Calculated properties

| compound | symmetry | functional | result |
|---|---|---|---|
| Sc$_{4}$FePt$_{3}$ | P4/mmm | DFT-r2SCAN | mean Bader basin volume (Sc) 10.4 Å³; mean Bader basin volume (Fe) 21.5 Å³; mean Bader basin volume (Pt) 25.3 Å³ |
| SrAg$_{2}$P$_{2}$ | I4/mmm | DFT-r2SCAN | mean Bader basin volume (Sr) 18.3 Å³; mean Bader basin volume (Ag) 19.3 Å³; mean Bader basin volume (P) 21.9 Å³ |
| LaNiIrO6 | P312 | r²SCAN+U | mean Bader basin volume (La) 19.1 Å³; mean Bader basin volume (Ni) 7.5 Å³; mean Bader basin volume (Ir) 10.6 Å³; mean Bader basin volume (O) 13.3 Å³ |
| CaLa$_{3}$Y$_{2}$Te$_{6}$ | C2/m | r²SCAN+rVV10 | mean Bader basin volume (Ca) 14.3 Å³; mean Bader basin volume (La) 24.9 Å³; mean Bader basin volume (Y) 17.5 Å³; mean Bader basin volume (Te) 42.6 Å³ |
| Rb2TiBr6 | Fm-3m | r²SCAN+rVV10 | mean Bader basin volume (Rb) 28.0 Å³; mean Bader basin volume (Ti) 9.0 Å³; mean Bader basin volume (Br) 35.9 Å³ |
| CuPd$_{3}$O$_{6}$ | Cmmm | r²SCAN+U | mean Bader basin volume (Cu) 9.6 Å³; mean Bader basin volume (Pd) 12.6 Å³; mean Bader basin volume (O) 10.3 Å³ |
| LiAg$_{2}$MnCl$_{6}$ | P1 | r²SCAN+U | mean Bader basin volume (Li) 3.9 Å³; mean Bader basin volume (Ag) 20.0 Å³; mean Bader basin volume (Mn) 11.4 Å³; mean Bader basin volume (Cl) 29.6 Å³ |
| Ba$_{2}$SrCu$_{3}$O$_{6}$ | P4/mmm | r²SCAN+U | mean Bader basin volume (Ba) 23.7 Å³; mean Bader basin volume (Sr) 15.3 Å³; mean Bader basin volume (Cu) 14.5 Å³; mean Bader basin volume (O) 13.1 Å³ |
| CaNi$_{2}$As$_{2}$ | P4/nmm | DFT-r2SCAN | mean Bader basin volume (Ca) 12.9 Å³; mean Bader basin volume (Ni) 13.8 Å³; mean Bader basin volume (As) 20.2 Å³ |
| CaGe7N10 | Pc | DFT-r2SCAN | mean Bader basin volume (Ca) 16.0 Å³; mean Bader basin volume (Ge) 8.9 Å³; mean Bader basin volume (N) 17.0 Å³ |
| monoclinic Cr2Se6Tl2U | #12 | r²SCAN+rVV10 | mean Bader basin volume (Tl) 31.0 Å³; mean Bader basin volume (Cr) 11.0 Å³; mean Bader basin volume (U) 20.2 Å³; mean Bader basin volume (Se) 30.4 Å³ |
| RbNa2SbF6 | R3 | DFT-r2SCAN | mean Bader basin volume (Rb) 25.4 Å³; mean Bader basin volume (Na) 8.3 Å³; mean Bader basin volume (Sb) 20.1 Å³; mean Bader basin volume (F) 16.3 Å³ |
| CaHgPb | P6$_{3}$/mmc | DFT-r2SCAN | mean Bader basin volume (Ca) 16.2 Å³; mean Bader basin volume (Hg) 32.3 Å³; mean Bader basin volume (Pb) 36.9 Å³ |
| HfZr2Ru5Si2 | P4/mbm | DFT-r2SCAN | mean Bader basin volume (Hf) 12.8 Å³; mean Bader basin volume (Zr) 13.4 Å³; mean Bader basin volume (Ru) 19.5 Å³; mean Bader basin volume (Si) 9.9 Å³ |
| La$_{3}$PtGa$_{5}$O$_{14}$ | P321 | DFT-r2SCAN | mean Bader basin volume (La) 18.9 Å³; mean Bader basin volume (Pt) 12.6 Å³; mean Bader basin volume (Ga) 8.4 Å³; mean Bader basin volume (O) 13.8 Å³ |
| C$_{14}$H$_{19}$N$_{3}$O$_{3}$ | P2$_{1}$ | r²SCAN+rVV10 | mean Bader basin volume (C) 9.1 Å³; mean Bader basin volume (H) 6.1 Å³; mean Bader basin volume (O) 18.0 Å³; mean Bader basin volume (N) 14.9 Å³ |
| CsCeSeF$_{2}$ | Cmcm | r²SCAN+rVV10 | mean Bader basin volume (Cs) 35.9 Å³; mean Bader basin volume (Ce) 20.4 Å³; mean Bader basin volume (Se) 39.8 Å³; mean Bader basin volume (F) 17.6 Å³ |
| ZrTiNi$_{2}$ | R$\bar{3}$m | DFT-r2SCAN | mean Bader basin volume (Zr) 14.6 Å³; mean Bader basin volume (Ti) 10.8 Å³; mean Bader basin volume (Ni) 18.0 Å³ |
| Ti$_{6}$As$_{2}$O | C2/m | DFT-r2SCAN | mean Bader basin volume (Ti) 12.7 Å³; mean Bader basin volume (As) 22.5 Å³; mean Bader basin volume (O) 10.2 Å³ |
| YRhCuGe$_{2}$ | I$\bar{4}$m2 | DFT-r2SCAN | mean Bader basin volume (Y) 15.7 Å³; mean Bader basin volume (Rh) 19.6 Å³; mean Bader basin volume (Cu) 13.7 Å³; mean Bader basin volume (Ge) 18.5 Å³ |
| Sr$_{3}$Cu$_{2}$Si$_{2}$ | C2/m | DFT-r2SCAN | mean Bader basin volume (Sr) 20.9 Å³; mean Bader basin volume (Cu) 24.3 Å³; mean Bader basin volume (Si) 34.4 Å³ |
| rhombohedral CoZrF$_{6}$ | R$\bar{3}$ | r²SCAN+U | mean Bader basin volume (Co) 9.2 Å³; mean Bader basin volume (Zr) 9.9 Å³; mean Bader basin volume (F) 16.1 Å³ |
| C36 Laves phase TaCo$_{2}$ | - | DFT-r2SCAN | mean Bader basin volume (Ta) 14.6 Å³; mean Bader basin volume (Co) 12.0 Å³ |
| Rb$_{2}$NpCl$_{6}$ | Fm$\bar{3}$m | r²SCAN+U | mean Bader basin volume (Rb) 30.4 Å³; mean Bader basin volume (Np) 17.9 Å³; mean Bader basin volume (Cl) 34.4 Å³ |